First-principles data

orthorhombic C$_3$H$_{10}$N$_2$O$_5$ (space group Pna2$_1$) | r2SCAN+rVV10 | energy above hull 71 meV/atom | cohesive energy 4.29 eV/atom | density 1.63 g/cm³
tetragonal YCo$_9$Ge$_4$ (space group I4/mcm) | DFT-r2SCAN | states at the Fermi level 0.59 per eV per atom
WSi$_2$N$_4$/Mo$_{0.5}$W$_{0.5}$Te$_2$ van der Waals heterostructure | r2SCAN+rVV10 with HSE06 band edges | electron barrier from the lower sheet into the upper 0.600 eV
monoclinic Ag$_2$CdP$_2$S$_6$ (space group C2/c) | r2SCAN+rVV10 | energy above hull 0.0 meV/atom | cohesive energy 3.41 eV/atom | density 4.11 g/cm³
tetragonal Tl$_4$OsO$_5$ (space group I4) | r2SCAN+rVV10 | energy above hull 75 meV/atom | cohesive energy 4.10 eV/atom | density 9.60 g/cm³ | formation energy with spin-orbit coupling -0.827 eV/atom
tetragonal Al$_2$Ge$_2$O$_7$ (space group P4$_3$2$_1$2) | DFT-r2SCAN | lowest optical phonon at the zone centre (negative if imaginary) -162.5 cm⁻¹ | mean electronic relative permittivity 3.264 | long-wavelength refractive index (mean over directions) 1.806 | birefringence (extraordinary less ordinary index) 0.017
Ni2V2O7 (space group P21/c) | r2SCAN+U | bulk over shear modulus 1.99 | longitudinal sound speed 6.64 km/s | transverse sound speed 3.64 km/s | mean sound speed 4.06 km/s | Debye temperature 538 K | minimum lattice thermal conductivity 1.5 W/(m K)
orthorhombic Sr$_2$CaMoO$_6$ (space group Pmmn), electrons | HSE06 with spin–orbit coupling | Seebeck coefficient at 300 K (doping 1e+18 per cm³) -611 μV/K | Seebeck coefficient at 300 K (doping 1e+19 per cm³) -413 μV/K | Seebeck coefficient at 300 K (doping 1e+20 per cm³) -224 μV/K | Seebeck coefficient at 300 K (doping 1e+21 per cm³) -87 μV/K
orthorhombic KTlZnSiTe$_4$ (space group I222) | DFT-HSE06 | calculated band gap 2.10 eV
Na2BaU2O7 (space group I4/mmm) | r2SCAN+U | elastic constant (C11) 222 GPa | elastic constant (C12) 78.2 GPa | elastic constant (C13) 58.6 GPa | elastic constant (C33) 87.7 GPa | elastic constant (C44) 45.7 GPa | elastic constant (C66) 48.3 GPa
Lu3Te4 (space group Cmmm) | DFT-r2SCAN | bulk modulus 49 GPa
trigonal Hf$_4$Ga$_2$GeC (space group P$\bar{3}$m1) | rMS-RPBEl | density of states within about 0.2 eV of the Fermi level 0.607 states/eV per atom
tetragonal Y$_4$AsSe$_3$ (space group I4/mmm) | DFT-r2SCAN | field gradient Vzz (As) -3.09 ×10²¹ V/m² | field gradient's asymmetry (As) 0.00 | quadrupole coupling size (As) 23.2 MHz | highest NQR line (As) 11.6 MHz
Ruddlesden–Popper Ba$_3$Sn$_2$O$_7$ | DFT-r2SCAN | density 6.81 g/cm³ | energy above competing phases -1 meV/atom | cohesive energy 5.26 eV/atom
hexagonal MoCo$_7$ (space group P$\bar{6}$m2) | DFT-PBEsol | bulk modulus 260 GPa
orthorhombic Ti$_2$IrCo$_5$ (space group Amm2) | DFT-PBEsol | elastic Debye temperature 464.2 K